Computed values

- Ti2VSi2C5 [P3m1]: DFT-HSE06 (remark: doubtful) conventional cell volume (10 atoms) 115.5 Å³, volume per atom 11.55 Å³
- InCaAs [R3m]: DFT-PBEsol conventional cell volume (hexagonal axes) 239.8 Å³, number of formula units Z 3
- CrCoTeO6 [P-31c]: r2SCAN+U unit cell volume (18 atoms) 192.6 Å³, volume per atom 10.70 Å³
- HfO2 [C2/m]: DFT-r2SCAN volume of the unit cell 261.0 Å³, number of formula units Z 6
- GaAl3N2As2 [Cmm2]: PET-OMat-S (machine-learned potential) cell volume V 261.0 Å³, number of formula units Z 2, volume per atom 16.31 Å³
- SnHf5N8 [C2/m]: DFT-r2SCAN volume of the conventional unit cell 367.1 Å³, number of formula units Z 2
- Rh2MoW [I4/mmm]: DFT-r2SCAN unit cell volume 116.4 Å³, number of formula units Z 2
- Cd3Mg2S4Se [Imm2]: PET-OMat-S (machine-learned potential) conventional cell volume (20 atoms) 406.7 Å³
- AlIn2N2Sb [I-4m2]: DFT-r2SCAN unit cell volume 220.9 Å³, number of atoms in the cell 12
- Pd2TeS3 [P21]: DFT-PBE unit cell volume 228.7 Å³, number of formula units Z 2, volume per atom 19.06 Å³
- Al3GaN2P2 [Cmm2]: DFT-PBEsol unit cell volume 238.8 Å³, number of atoms in the cell 16
- MnY6As2 [P-62m]: r2SCAN+rVV10 unit cell volume 229.4 Å³, number of atoms in the cell 9, volume per atom 25.49 Å³
- CoRu [Pm-3m]: DFT-r2SCAN (remark: doubtful) unit cell volume (Z = 1) 26.35 Å³
- Zr2CN4 [P-3m1]: PET-MAD-S 1.6 (machine-learned potential) unit cell volume 88.00 Å³, number of formula units Z 1
- SiPtO4 [P2/m]: AM05 unit cell volume (6 atoms) 55.90 Å³
- Ba2CdF6 [P-3m1]: DFT-r2SCAN unit cell volume (Z = 1) 142.9 Å³
- wurtzite BeTe [P63mc]: DFT (LDA) conventional cell volume 85.68 Å³, number of atoms in the cell 4
- SnGe [P-3m1]: GFN1-xTB (tight binding) volume of the unit cell 114.1 Å³, number of formula units Z 2
- Ta2Zn3Al3 [Pmmm]: PET-OMat-S (machine-learned potential) volume of the conventional unit cell (Z = 1) 123.6 Å³, volume per atom 15.45 Å³
- CsScSi2O7H2 [P21]: r2SCAN+rVV10 unit cell volume 342.2 Å³, number of formula units Z 2
- Co4TaSc3 [P4/mmm]: DFT-r2SCAN unit-cell volume (8 atoms) 122.2 Å³, volume per atom 15.27 Å³
- disodium telluride (Na2Te) [P63/mmc]: DFT-PBEsol conventional cell volume (Z = 2) 167.5 Å³
- nickel digermanide (NiGe2) [Fm-3m]: HISS volume of the unit cell (12 atoms) 179.6 Å³
- In3Ir2Ba2 [C2/m]: DFT-r2SCAN volume of the conventional unit cell (Z = 2) 367.8 Å³, volume per atom 26.27 Å³